DFT results

a learned potential, Reuss's bound at 300 K, on a structure that the potential relaxed and DFT didn't gives AlSb [F-43m, cubic] a MLIP-predicted bulk modulus (Reuss average) at 300 K of 58.1 GPa. As measured, it has a bulk modulus of 58.17 GPa.